Computed values

formula	symmetry	functional	density of states within about 0.4 eV of the Fermi level [states/eV per atom]
SrMg8Ir4	I4/mmm	DFT-HSE06	0.453